Calculated properties

At the PBEsol+SOC level, kagome LuV6Sn6 shows a relative increase in electrical resistivity with temperature at 300 K of 0.35 % per K, a 77 K resistivity of 17 μΩ-cm, an electrical resistivity ρ at 300 K of a 8 nm wire oriented along the most favourable of the three axes of 110 μΩ-cm, a current-weighted average electron MFP ⟨ℓ⟩ at 300 K of 6.9 nm, a Drude relaxation time at 300 K of 18 fs and an electronic thermal conductivity κ_e at 300 K estimated using the Wiedemann-Franz law of 8.7 W/(m K).